Formula & Symmetry & Theory & Remark & Result \\
\hline
Sc2CrN3 & I4/mmm & r²SCAN+SOC & not the ground state & magnetic moment 2.99 μB/formula unit \\
Ta2Ga & I4/mcm & DFT-r2SCAN & - & magnetic moment per formula unit 0.00 μB \\